| Formula | Symmetry | Theory | Cell volume V [Å³] | Number of atoms in the cell | Volume per atom [Å³] |
|---|---|---|---|---|---|
| Be4 Se1 Te3 | #38 | PET-MAD-S 1.6+D3(BJ) (machine-learned potential) | 348.9 | 16 | 21.81 |